First-principles data

## orthorhombic La₂Ir₂O₇ in Imma, #74, neutral vacancy on the O sublattice
DFT (r2SCAN) results
total magnetic moment change ΔM upon vacancy formation: 0.20 μB

## Zr4Ga3Ge in Pmm2
DFT (r2SCAN) results
stiffness matrix element C11: 224 GPa
stiffness matrix element C12: 101 GPa
stiffness matrix element C13: 49.5 GPa
stiffness matrix element C22: 187 GPa
stiffness matrix element C23: 69.5 GPa
stiffness matrix element C33: 286 GPa

## Bi2PtIrO8 in P2/m
DFT (r2SCAN) results
net magnetization: 0.00 μB per atom

## tetragonal Au₄InSnSb₂ in I4/mmm, #139, (100) facet, 14.1 Å film
optB88-vdW results
remark: doubtful: it includes the strain energy of another functional's geometry
surface energy σ: 0.51 J m-2

## Zr2Ge3 in Immm
DFT (r2SCAN) results
ρ_calc: 7.07 g/cm3
energy above the lowest-energy combination of other phases: 67 meV atom⁻¹
cohesive energy: 5.26 eV/atom
N(EF): 0.16 per eV per atom

## Y2AuCuSi2 in P-6m2, Zn substituting for Cu, 1 in 4
r2SCAN+rVV10 results
mean density of states in a window of roughly ±0.4 eV centred on EF: 0.447 states/eV per atom

## cubic Ca₃Zn₃Te₂O₁₂ in Ia3̄d, #230, substitutional Li impurity at the Ca site
DD-RSH-CAM results
remark: further charges may be stable
acceptor ionization energy (-/0): 2.25 eV
Ec − ε(-/0): 3.76 eV

## monoclinic Bi₁₀Mo₃O₂₄ in C2, #5, substitutional Cl impurity at the O site, site 4c at 0.18 0.14 0.84
r2SCAN with HSE06 band edges results
remark: further charges may be stable
zero-phonon line (ZPL) for hole capture at q = 0: 2.53 eV
structural relaxation energy after a defect of charge 0 captures a hole: 0.79 eV
average phonon energy for hole capture in charge state 0: 71 meV
Huang–Rhys factor S (lower bound, hole capture, q = 0): 11.0
classical barrier height Eb for nonradiative h⁺ capture at q = 0: 0.96 eV
peak emission energy Eem for hole capture at charge 0 (if radiative): 1.74 eV

## KNa2ScBr6 in R3
r2SCAN+rVV10 results
average Bader volume of K: 21.5 Å^3
average Bader volume of Na: 9.7 Å^3
average Bader volume of Sc: 10.5 Å^3
average Bader volume of Br: 41.9 Å^3

## rhombohedral Sc₄IrCoAu₂ in R3̄m, #166
MACE-MPA-0 (machine-learned potential) results
elastic constant C44: 32.25 GPa
Poisson's ratio (Voigt–Reuss–Hill average): 0.357
speed of sound (longitudinal, polycrystalline): 4.064 km s⁻¹
aggregate shear-wave velocity VS: 1.914 km s⁻¹
elastic-constant Debye temperature TD: 245.7 K

## tetragonal CsK₂FeH₆ in I4/mmm, #139
DFT (r2SCAN) results
average electron effective mass: 2.70 m_0

## Ag2TiF6 in P42/mnm, interstitial F, in the growth that favours it most
r2SCAN with HSE06 band edges results
remark: further charges may be stable; Its formation energy is below zero at every Fermi level, so either the crystal takes up this defect in bulk, or a competing phase that would limit it isn't listed
formation energy with the Fermi level at midgap: -0.60 eV

## GaAs(110) [F4̄3m] deposited on Ga₂AsP(100) [P4̄m2] [zincblende (110)]
r2SCAN+rVV10 with dielectric-dependent hybrid r2SCAN band edges results
remark: not checked against measurements
band offset VBM(film) − VBM(substrate): 0.22 eV
band offset CBM(film) − CBM(substrate): -0.28 eV

## orthorhombic C₄H₁₂Si in Pnma, #62
HSE06+D3(BJ) results
theoretical band-gap energy: 7.21 eV

## Mg7In2 in P-31m
DFT (r2SCAN) results
unscreened Drude ħω_p: 6.66 eV
minimum unscreened ħω_p over polarizations: 6.20 eV
energy of the lowest-lying plasmon: 11.17 eV
plasmonic quality factor −ε1/ε2 at 633 nm: 2.4
solar absorptance of an opaque sample: 11 %
visible light transmittance of a 10 nm film: 19 %

## Fe4OF6 in P-1
hybrid DFT (HSE06) results
theoretical band-gap energy: 3.10 eV